compound  symmetry  functional  magnetic polarization J [T]
Br5Ce2  P21/m, no. 11  r²SCAN+U  0.15